## monoclinic Pb2BiFeO6 [C2/m]
r2SCAN+U results
electron effective mass at 8° from the normal to the bc plane: 0.58 m₀
conduction-band effective mass at 8° from the c axis: 0.70 m₀
electron effective mass along b: 0.83 m₀

## tetragonal SrLaYAg [P4mm]
optPBE-vdW results
lowest q = 0 optical phonon frequency ν_opt (minus sign if imaginary): 61.59 1/cm

## 2H-AlN, C_N defect
r2SCAN results
remark: C_N(+5) may not be converged; C_N(+4) may not be converged
(4+/5+) defect level above the top of the valence band: -0.63 eV

## I4/mcm SrS2(112)/F-43m InP(110)
r2SCAN+rVV10 results
ideal work of separation (W_sep): 1.11 J/m2
shortest nearest-neighbour distance across the interface: 2.78 Å
interface dipole barrier: -1.17 eV

## SrO3 [Aea2], at 300 K
r2SCAN results
ω at 50% κph accumulation: 57 1/cm

## orthorhombic FeCoPt2 [Pmm2]
r2SCAN results
mean atomic volume: 14 Å³ per atom

## orthorhombic V2RuIr [Amm2]
r2SCAN results
maximum sphere-projected spin moment: 0.76 Bohr magnetons

## tetragonal NaPuMoO4(SeO4) [I-4]
r2SCAN results
electron mass m* in the basal (ab) plane: 1.9 m₀
conduction-band effective mass along c: 3.7 m₀

## TiRh3 [Pm-3m]
r2SCAN results
ωp: 6.08 eV
rms band velocity at the Fermi level: 4.92 ×10⁵ m/s
ρλ: 7.13 ×10⁻¹⁶ Ω m²

## orthorhombic CaCo5P3 [Cmcm]
r2SCAN results
Ca 3d partial density of states at the Fermi level per eV per Ca atom: 0.10
Co 3d partial density of states at the Fermi level per eV per Co atom: 0.50
P 3p partial density of states at the Fermi level per eV per P atom: 0.10

## monoclinic Mo2As2P [Cm]
HSE12 results
theoretical bandgap energy: 0.0 eV

## triclinic Ca4Mg3FeSi8O24 [P1]
r2SCAN+U results
C44: 58.0 GPa
C55: 70.5 GPa
C66: 72.2 GPa
C14: -6.9 GPa
C15: -32.1 GPa
C16: 31.0 GPa

## Ti6GaSn2 [P-62m]
r2SCAN results
mean atomic volume: 18 Å³ per atom

## cubic CsK2Sb
r2SCAN+rVV10 and r2SCAN results
band center of the strongest IR absorption: 105 1/cm
intensity of the strongest IR band: 223 km/mol
combined IR intensity of all vibrational modes: 367 km/mol
maximum polar-mode LO frequency ωLO: 126 1/cm

## Bi2NiRuO6 [P21/c]
r2SCAN+U shifted to the HSE06 gap results
theoretical absorption onset relative to the band gap: 0.07 eV
optical absorption edge at 10 μm⁻¹ (direct transitions only): 2.18 eV
α_direct at λ = 589 nm: 4.1 per μm
η_max of an ideal 0.5 μm thick solar cell (direct transitions only): 20.9 %

## tetragonal ThFeCH [P42/mmc], double counting: fixed, bands: r2scan, kelvin: 600
r2SCAN+DMFT at 600 K with a fixed double counting results
magnetic-ion contribution to the states at the poorer edge of the DMFT gap (0 if there is no gap or a wide band sets it): 0.00 %

## orthorhombic AgScHfS4 [Imma]
HSE06 + SOC results
thermopower of the undoped material at 900 K assuming DOS-proportional scattering: -505 μV/K

## cubic Ta3Pt [Pm-3n]
r2SCAN results
Poisson's ratio (Voigt–Reuss–Hill average): 0.303
speed of sound (longitudinal, polycrystalline): 4.667 km/s
polycrystalline shear wave velocity: 2.480 km/s
elastic Debye temperature θD: 319.2 K

## monoclinic ordered MnI1.5Br1.5 [Pm]
HSE06 results
theoretical bandgap energy: 0.0 eV

## ZnSO3 [Pnma]
HSE06 results
theoretical smallest direct gap: 5.62 eV

## monoclinic C4H8F2O6Pb2S2 [C2/c]
r2SCAN+rVV10 results
C46: 1.0 GPa